Calculated properties

tetragonal Ba1 Rh1 Ru1 Sn2 (P4/nmm); SevenNet-l3i5 (machine-learned potential); volume of the conventional unit cell: 237.1 Å³; number of formula units Z: 2
CrB-type nickel monoboride; r2SCAN meta-GGA; volume of the conventional unit cell (8 atoms): 63.18 Å³; volume per atom: 7.898 Å³
phenacite-type germanium nitride; DFT (PBE); volume of the conventional unit cell: 180.1 Å³; number of atoms in the cell: 14
trigonal C1 Ir3 Li4 Sn1 (P3); r2SCAN meta-GGA; volume of the conventional unit cell: 126.5 Å³; number of atoms in the cell: 9
rhombohedral Cd3 Mg2 S1 Se4 (R3m); MACE-MPA-0 (machine-learned potential); volume of the conventional unit cell (hexagonal axes): 844.8 Å³; number of atoms in the cell: 30
rhombohedral Li1 O4 V3 (R-3m); r2SCAN meta-GGA; volume of the conventional unit cell (hexagonal axes, Z = 3): 225.4 Å³
orthorhombic Au1 V1 (Cmmm); DFT (PBEsol); volume of the conventional unit cell: 119.9 Å³; number of atoms in the cell: 8
orthorhombic Ag1 Co1 Ta2 (Pmm2); DFT (PBEsol); volume of the conventional unit cell (Z = 1): 61.38 Å³